{"formula": "LaAu5", "sg": "P6/mmm", "case": "Sc at the La position, substitution level 1/6", "xc": "r²SCAN+SOC", "density of states within about 0.4 eV of the Fermi level [states/eV per atom]": 0.489}
{"formula": "ordered ScSi0.5Ge0.5Se3", "sg": "R3", "case": "(0001)-plane biaxial strain: -4.5%, cell clamped out of plane", "xc": "HSE06+D3(BJ)", "lowest optical phonon at the zone centre (negative if imaginary) [cm⁻¹]": 96.78}
{"formula": "P63/mmc Cr2AlC(10-10) on Imma Zn2SnO4(100) [spinel (110)]", "xc": "r²SCAN+rVV10", "shortest distance across [Å]": 1.74, "interface dipole [eV]": -0.57}
{"formula": "Rb2MnI2Br4", "sg": "I4/mmm", "xc": "r²SCAN+U+rVV10", "sizes of spin moments (with spin-orbit coupling, Mn) [μB]": 3.88, "sizes of spin moments (with spin-orbit coupling, I) [μB]": 0.14, "net spin moment (with spin-orbit coupling) [μB per formula unit]": 3.28}
{"formula": "WMnFeAl", "sg": "F-43m", "case": "+1% equibiaxial strain in (001)", "xc": "BEEF-vdW", "volume [Å³ per atom]": 12.8}
{"formula": "TmFe4Ge2", "sg": "Pnnm", "xc": "r²SCAN", "nearest neighbours (Fe–Fe) [Å]": 2.39, "nearest neighbours (Fe–Ge) [Å]": 2.41, "nearest neighbours (Tm–Ge) [Å]": 2.95}
{"formula": "NH4CoPO4·H2O", "sg": "Pmn21", "xc": "r²SCAN+U+rVV10", "remark": "elastically unstable", "density [g/cm³]": 2.72, "experiment": "density 2.66 g/cm³ (orthorhombic)"}
{"formula": "LaScxLu1−xO3 (x = 0.75)/LaScO3 heterojunction, pseudomorphic on BaSnO3(001)", "xc": "a dielectric-dependent hybrid + spin-orbit coupling", "hole barrier from the first layer into the second [eV]": 0.190, "calculated first layer's gap [eV]": 6.00, "calculated second layer's gap [eV]": 6.04}
{"formula": "TiInBr6", "sg": "R-3", "xc": "r²SCAN", "volume [Å³ per atom]": 28.7}
{"formula": "RuCoCuAl", "sg": "P4mm", "case": "+2.25% shear strain between [001] and [110]", "xc": "rMS-RPBEl", "net magnetic moment [μB per atom]": 0.47}
{"formula": "Au2P3", "sg": "C2/m", "case": "(010) slab, a half-occupied layer of P termination above Au", "xc": "r²SCAN", "outer atoms move out from slab middle (P) [Å]": -0.64}
{"formula": "SrPd3Cu2", "sg": "P6/mmm", "xc": "r²SCAN", "elastic constant (C11) [GPa]": 170, "elastic constant (C12) [GPa]": 75.0, "elastic constant (C13) [GPa]": 81.5, "elastic constant (C33) [GPa]": 211, "elastic constant (C44) [GPa]": 50.2}
{"formula": "Ca5Pd2Au", "sg": "I4/mcm", "xc": "r²SCAN", "resistivity times mean free path along worst axis [×10⁻¹⁶ Ω m²]": 26.2}
{"formula": "ZrFeSi", "sg": "Pnma", "case": "double counting: fixed, bands: pbesol, kelvin: 600", "xc": "PBEsol+DMFT at 600 K with a fixed double counting, paramagnetic", "paramagnet's gap by DMFT [eV]": 0.0, "mass enhancement by DMFT": 2.90, "electronic heat capacity coefficient γ by DMFT, per formula unit [mJ/(mol K²)]": 35.1, "paramagnet's largest lasting local moment along one axis by DMFT [μB]": 1.40, "largest instantaneous local moment along one axis by DMFT [μB]": 2.11}
{"formula": "CsTeSe3", "sg": "P21/c", "case": "Cl at the Se position, Wyckoff position 4e (0.35, 0.01, 0.71), at the chemical potential limit most favorable to the defect", "xc": "r²SCAN+rVV10 with HSE06 band edges", "remark": "further charges may be stable", "formation energy with Fermi level in mid gap [eV]": 0.84}
{"formula": "P63mc GaN(11-20) on F-43m GaP(110), fit 2", "xc": "r²SCAN+rVV10", "work of separation [J/m²]": 1.03, "shortest distance across [Å]": 1.82, "interface dipole [eV]": -0.214}
{"formula": "TlMgNpBr6", "sg": "P-31c", "xc": "r²SCAN+U", "nearest neighbours (Mg–Br) [Å]": 2.70, "nearest neighbours (Np–Br) [Å]": 2.91, "nearest neighbours (Tl–Br) [Å]": 3.33}
{"formula": "Nd4N2Se3", "sg": "C2/c", "xc": "r²SCAN", "mean electron effective mass [electron masses]": 0.86}
{"formula": "ordered Ga0.875Al0.125Sb", "sg": "F-43m", "case": "Al 2p3/2 core-level photoemission", "xc": "HSE", "binding energy from the valence band top [eV]": 73.09}
{"formula": "ordered CdAl0.5In1.5S4", "sg": "R-3m", "xc": "MACE-MPA-0+D3(BJ) (machine-learned potential)", "formation energy [eV per atom]": -0.80}
{"formula": "La2SnO5", "sg": "Pnma", "xc": "r²SCAN", "net magnetic moment [μB per atom]": 0.00}
{"formula": "thulium orthophosphate (TmPO4)", "sg": "I41/amd", "case": "for T = 300 K", "xc": "r²SCAN", "median free path (heat carriers) [nm]": 90, "median speed (heat carriers) [km/s]": 3.4, "median lifetime (heat carriers) [ps]": 24}
{"formula": "CaFe3Si4O12", "sg": "C2", "xc": "r²SCAN+U", "mean electron effective mass [electron masses]": 1.70}
{"formula": "YAg3Sc2Te6", "sg": "C2/m", "xc": "r²SCAN+rVV10", "energy above hull [meV/atom]": 65, "cohesive energy [eV/atom]": 4.03, "density [g/cm³]": 6.45, "formation energy with spin-orbit coupling [eV/atom]": -0.908}